DFT results

We ran HSE06 on a Ga vacancy neighboring In incorporated on the Ga sublattice in beta-gallium oxide (#12) (remark: In_Ga–v_Ga can rearrange into a lower defect; v_Ga can rearrange into a lower defect) and found that its binding energy (In_{Ga}× + V_{Ga}× → (In_{Ga}-V_{Ga})×, energy released on pairing) is 0.00 eV and its binding energy (In_{Ga}× + V_{Ga}′ → (In_{Ga}-V_{Ga})′, energy released on pairing) is 0.20 eV. We ran HSE06 on a Si vacancy neighboring a N vacancy in disilicon dinitride oxide (Si2N2O) (#36) (remark: v_N–v_Si can rearrange into a lower defect; v_N(+3) can rearrange into a lower defect; v_N can rearrange into a lower defect; a lower state of v_Si(+1) may be missing; v_Si can rearrange into a lower defect) and found that its binding energy (Fermi energy at the valence band edge, energy released on pairing) is 1.05 eV. When C on O's site next to Ti on Hf's site in monoclinic HfO2 (P21/c) is calculated with HSE06 (remark: C_O–Ti_Hf(+6) may not be converged; the host may rearrange around C_O(+6); C_O(+6) may not be converged), the binding energy (Fermi level at the host's own trapped hole's level, energy released on pairing) is 0.66 eV. We ran HSE06 on C on Si's site next to Ga on Si's site in α-quartz SiO2 (P3221) and found that its binding energy (Fermi energy at mid-gap, energy released on pairing) is 0.51 eV and its binding energy (neutral pair from neutral constituents, energy released on pairing) is 1.23 eV. We ran HSE06 on Al on Hf's site next to Al on Zr's site in HfZrO4 (Pc) (an ordered alloy) (remark: the host may rearrange around Al_Hf–Al_Zr(0)) and found that its binding energy (neutral pair from neutral constituents, energy released on pairing) is 1.13 eV. When a Zn vacancy neighboring a Zn vacancy in zinc telluride (ZnTe) is calculated with HSE06 (remark: v_Zn–v_Zn can rearrange into a lower defect), the binding energy (Fermi energy at mid-gap, energy released on pairing) is -0.82 eV and the binding energy (Fermi energy at the conduction band edge, energy released on pairing) is -1.45 eV. We ran r2SCAN on a C interstitial neighboring a C interstitial in diamond (carbon) and found that its binding energy (C_{i}× + C_{i}• → (C_{i}-C_{i})•, energy released on pairing) is 5.89 eV, its binding energy (C_{i}× + C_{i}× → (C_{i}-C_{i})×, energy released on pairing) is 6.56 eV and its binding energy (C_{i}′ + C_{i}× → (C_{i}-C_{i})′, energy released on pairing) is 6.15 eV. We ran HSE06 on a W vacancy neighboring a Se vacancy in 2H-tungsten diselenide (remark: a lower state of v_Se–v_W(-1) may be missing) and found that its binding energy (V_{Se}× + V_{W}′ → (V_{Se}-V_{W})′, energy released on pairing) is 2.24 eV.